{"compound": "In2GaAlP4", "space_group": "R3m", "method": "DFT-LDA", "unit cell volume (hexagonal axes) [Å³]": 535.8, "number of formula units Z": 3}
{"compound": "NaBa4B3N6", "space_group": "Im-3m", "method": "SG4", "volume of the unit cell [Å³]": 480.2, "number of formula units Z": 2}
{"compound": "CsTcHCl6", "space_group": "Cm", "method": "r²SCAN+rVV10", "cell volume (Z = 2) [Å³]": 499.3, "volume per atom [Å³]": 27.74}
{"compound": "Fe4CoGe2", "space_group": "R-3m", "method": "r²SCAN", "volume of the unit cell (hexagonal axes) [Å³]": 254.7, "number of formula units Z": 3}
{"compound": "C56H62Sn2", "space_group": "P-1", "method": "PET-OMat-S+D3(BJ) (machine-learned potential)", "unit cell volume [Å³]": 1111, "number of formula units Z": 1}
{"compound": "VW3", "space_group": "P4/mmm", "method": "HSE12", "unit cell volume [Å³]": 60.34, "number of formula units Z": 1}
{"compound": "AgCu2AsSO3", "space_group": "Cm", "method": "r²SCAN", "unit-cell volume (Z = 2) [Å³]": 226.4, "volume per atom [Å³]": 14.15}
{"compound": "CePmO2Te", "space_group": "I4mm", "method": "r²SCAN", "cell volume (Z = 2) [Å³]": 212.1, "volume per atom [Å³]": 21.21}
{"compound": "Y4Ni3Ga", "space_group": "Pmm2", "method": "r²SCAN", "unit cell volume (Z = 1) [Å³]": 167.4, "volume per atom [Å³]": 20.92}
{"compound": "lithium tetraselenophosphate (Li3PSe4)", "space_group": "I-42m", "method": "GGA-PBE", "cell volume V (Z = 2) [Å³]": 375.4}
{"compound": "AlTiSiN", "space_group": "P6_3mc", "method": "r²SCAN", "unit cell volume (8 atoms) [Å³]": 96.01}
{"compound": "Fe2Co2Pd4AsP3", "space_group": "Fmm2", "method": "r²SCAN", "unit-cell volume [Å³]": 617.1, "number of formula units Z": 4}
{"compound": "La2Rh3Al9", "space_group": "Cmcm", "method": "r²SCAN", "unit cell volume [Å³]": 980.6, "number of formula units Z": 4}
{"compound": "Hf4FeCu3", "space_group": "P4/mmm", "method": "SevenNet-0 (machine-learned potential)", "conventional cell volume (Z = 1) [Å³]": 132.2}
{"compound": "LiPdGe", "space_group": "P63/mmc", "method": "r²SCAN", "unit-cell volume (Z = 2) [Å³]": 88.08}
{"compound": "Ta4V4FeCo3", "space_group": "P422", "method": "MACE-MPA-0 (machine-learned potential)", "unit cell volume [Å³]": 339.1, "number of formula units Z": 2}
{"compound": "Ca3FeNb2O9", "space_group": "P-3m1", "method": "PET-OMat-S (machine-learned potential)", "unit cell volume (Z = 1) [Å³]": 190.7}
{"compound": "ordered InTe0.25S0.75", "space_group": "P2_1", "method": "PET-MAD-S 1.6 (machine-learned potential)", "volume of the unit cell (16 atoms) [Å³]": 433.6, "volume per atom [Å³]": 27.10}
{"compound": "GeSiO4", "space_group": "P312", "method": "rigid-ion Morse (force field)", "remark": "doubtful", "unit cell volume [Å³]": 226.3, "number of formula units Z": 2}
{"compound": "Ca3Al4Ga2", "space_group": "P-62m", "method": "MACE-MPA-0 (machine-learned potential)", "unit cell volume (Z = 1) [Å³]": 195.4}
{"compound": "LiGdOSe", "space_group": "R-3m", "method": "r²SCAN", "cell volume (hexagonal axes) [Å³]": 422.4, "number of formula units Z": 6}
{"compound": "Ag5FCl4", "space_group": "I4/mmm", "method": "GGA-PBEsol", "unit cell volume (20 atoms) [Å³]": 408.8, "volume per atom [Å³]": 20.44}
{"compound": "antimony arsenide (SbAs)", "space_group": "R3m", "method": "r²SCAN+rVV10", "unit cell volume (hexagonal axes) [Å³]": 155.2, "number of atoms in the cell": 6, "volume per atom [Å³]": 25.86}
{"compound": "TaGeSb", "space_group": "P4/nmm", "method": "GGA-PBEsol", "unit-cell volume (Z = 2) [Å³]": 112.2}